First-principles data

We ran r²SCAN+U on FeIrO5 (P-1) and found that its elastic stiffness C11 is 176 GPa, its elastic stiffness C12 is 54.3 GPa, its elastic stiffness C13 is 49.1 GPa, its elastic stiffness C22 is 168 GPa, its elastic stiffness C23 is 56.3 GPa and its elastic stiffness C33 is 217 GPa.